Computed values

PET-OMat-S (machine-learned potential) predicts that SrBaMg4Sb4 in P2/m has a unit cell volume of 320.2 Å³ and a number of formula units Z of 1.

r²SCAN+rVV10 predicts that KMn2SbO in I4mm has a unit-cell volume of 214.6 Å³ and a number of atoms in the cell of 10.

PET-OMat-S (machine-learned potential) gives Pd3Al in I4/mcm a volume of the conventional unit cell of 238.9 Å³, a number of atoms in the cell of 16 and a volume per atom of 14.93 Å³.

r²SCAN+rVV10 gives Ta3Pd2PtIn3 in P-62m a unit cell volume of 157.3 Å³ and a number of formula units Z of 1.

PBE predicts that bcc K (remark: doubtful) has a cell volume V of 144.0 Å³ and a number of atoms in the cell of 2.

PBEsol predicts that EuNiGe3 in I4mm has a unit cell volume of 178.6 Å³ and a number of formula units Z of 2.

r²SCAN predicts that MgCd2Se3 in Imm2 has a cell volume of 335.3 Å³ and a number of atoms in the cell of 12.

r²SCAN gives Pd4InSb in Pnma a unit cell volume (24 atoms) of 412.8 Å³.

PBEsol predicts that NiIr5 in Cmmm has a unit cell volume (12 atoms) of 162.7 Å³ and a volume per atom of 13.56 Å³.

PET-OMat-S (machine-learned potential) gives TiPtSi2 in Pmn2_1 a volume of the conventional unit cell of 116.4 Å³, a number of atoms in the cell of 8 and a volume per atom of 14.55 Å³.

PBEsol gives Hf3V2C4N in R3m a volume of the unit cell (hexagonal axes, 30 atoms) of 322.2 Å³ and a volume per atom of 10.74 Å³.

r²SCAN gives SrAgSi3 in I4mm a unit-cell volume (10 atoms) of 197.5 Å³.

PBEsol gives Na2FI in R-3m a unit cell volume (hexagonal axes) of 264.0 Å³ and a number of atoms in the cell of 12.

MACE-MPA-0 (machine-learned potential) predicts that Fe6PtPdNi2 in P4mm has a cell volume V (10 atoms) of 126.7 Å³ and a volume per atom of 12.67 Å³.

SevenNet-l3i5 (machine-learned potential) gives HfNi2B2 in I4/mmm a cell volume (10 atoms) of 103.7 Å³.

PET-MAD-S 1.6 (machine-learned potential) predicts that chalcopyrite CuInSe2 has a cell volume V (Z = 4) of 393.4 Å³ and a volume per atom of 24.59 Å³.